Task: estimate the r2SCAN+D3(BJ) result for ZnN$_3$ [P2$_1$/c, #14].
Answer: cell volume 214.9 Å³ and number of formula units Z 4